DFT results

r²SCAN predicts that ScIrH6 (#166) has a unit cell volume (hexagonal axes, 24 atoms) of 179.3 Å³ and a volume per atom of 7.470 Å³.